Computed values

rhombohedral Au₆Zn₈In [R3̄] by r²SCAN => cell volume V (hexagonal axes, Z = 3) 800.5 Å³, volume per atom 17.79 Å³
trigonal Ge₄Te₃Se [P3m1] by r²SCAN => unit cell volume 229.0 Å³, number of formula units Z 1